Calculated properties

CsSbO3 in R-3 by HSE06+D3 => net magnetization 0.00 μ_B/atom
Sr3NiInO6 in P2_1/c by DFT-HSE06 => magnitude of the largest Ni magnetic moment within atomic spheres 0.89 μB